{"compound": "HgAlSc2", "space_group": "Fm-3m", "method": "HSE06", "volume [Å³/atom]": 20.6}
{"compound": "Ga3InCo4La2", "space_group": "P-4m2", "system": "+1% strain applied along the [001] axis", "method": "r2SCAN", "volume [Å³/atom]": 17.8}
{"compound": "CuPd7P2", "space_group": "I4/mmm", "method": "PET-MAD-S 1.6 (machine-learned potential)", "volume [Å³/atom]": 14.8}
{"compound": "ZnPbS2", "space_group": "Pmn2_1", "system": "1 GPa", "method": "LC-ωPBE", "volume [Å³/atom]": 25.5}
{"compound": "WYN3", "space_group": "C2/c", "method": "HSE06", "volume [Å³/atom]": 15.2}
{"compound": "Al8C2S7O", "space_group": "Cm", "method": "r2SCAN", "volume [Å³/atom]": 18.6}
{"compound": "Ta2CN", "space_group": "P3m1", "system": "(0001) biaxial strain, ε = -2%", "method": "r2SCAN", "volume [Å³/atom]": 13.2}
{"compound": "Zn3RhBa", "space_group": "Imma", "method": "r2SCAN", "volume [Å³/atom]": 22.3}
{"compound": "TaNb2Si2", "space_group": "P4/mbm", "system": "-0.8% biaxial strain in the (110) plane", "method": "r2SCAN", "volume [Å³/atom]": 15.6}
{"compound": "ZrSc4O", "space_group": "C2/c", "method": "r2SCAN", "volume [Å³/atom]": 19.9}
{"compound": "ZnAl", "space_group": "P63/mmc", "method": "r2SCAN", "volume [Å³/atom]": 15.2}
{"compound": "KGeH3", "space_group": "R3m", "method": "PBEsol", "volume [Å³/atom]": 15.8}